Simulation summary

FrLi₂AgS₂ [C2/m, monoclinic] by HSE06+BSE → Eb^exc of the direct-exciton ground state 0.934 eV, optical reflectance for 589 nm light 13.24 %, real refractive index (589 nm) 2.144